First-principles data

[DFT-PBEsol] CuAgBaSeS (#12): volume of the conventional unit cell = 442.4 Å³, number of atoms in the cell = 20, volume per atom = 22.12 Å³
[DFT-r2SCAN] SnBaS2 (#14): volume of the conventional unit cell = 474.6 Å³, number of formula units Z = 4
[DFT-r2SCAN] SrScS2F (P4/mmm): volume of the conventional unit cell (Z = 1) = 103.4 Å³
[DFT-HSE06] HgTe (P63/mmc) (remark: doubtful: it relaxed to a cell whose proportions differ from the given one's by over 8%): volume of the conventional unit cell (Z = 2) = 146.3 Å³
[optB88-vdW] LiInO (#28): volume of the conventional unit cell = 197.8 Å³, number of atoms in the cell = 12, volume per atom = 16.48 Å³
[r2SCAN+U] NpK3Cl6 (#14): volume of the conventional unit cell (Z = 2) = 646.8 Å³
[r2SCAN+rVV10] TiPtBiO6 (#19): volume of the conventional unit cell (Z = 8) = 866.2 Å³
[DFT-PBEsol] SnHgLa2O6 (#123): volume of the conventional unit cell = 146.4 Å³, number of formula units Z = 1, volume per atom = 14.64 Å³
[Stillinger-Weber (force field)] Zn6Te2SSe3 (#5): volume of the conventional unit cell = 581.2 Å³, number of atoms in the cell = 24, volume per atom = 24.22 Å³
[DFT-HSE06] IrCuAl2 (Cmme): volume of the conventional unit cell (Z = 4) = 212.9 Å³
[DFT-PBEsol] SnSi3C2Ge2 (P3m1): volume of the conventional unit cell = 125.0 Å³, number of formula units Z = 1
[DFT-HSE06] Zn4IrMn (#71) (remark: not the ground state): volume of the conventional unit cell (12 atoms) = 170.0 Å³, volume per atom = 14.17 Å³